Simulation summary

We ran r2SCAN+rVV10 on SnPdS2 in C2/c, #15 and found that its unit cell volume is 371.5 Å³ and its number of atoms in the cell is 16.

When In4MnCuSe8 in R3m, #160 is calculated with r2SCAN+rVV10, the unit-cell volume (hexagonal axes, Z = 3) is 1023 Å³ and the volume per atom is 24.35 Å³.